Simulation summary

Cs3Pa3As2P4 (space group No. 164) / DFT-r2SCAN / unit cell volume 382.1 Å³ / number of formula units Z 1 / volume per atom 31.84 Å³
ScCo3C (space group No. 221) / DFT-r2SCAN / cell volume 56.30 Å³ / number of formula units Z 1
Sr2HfNbO6 (space group I4/m) / DFT-PBEsol / conventional cell volume 263.6 Å³ / number of formula units Z 2
chalcopyrite AgAlSe2 / DFT (LDA) / volume of the unit cell (Z = 4) 380.6 Å³